First-principles data

CsCuCdSe2 [No. 119] by DFT (r2SCAN) => O2 uptake by weight in the first reaction step 1.1 %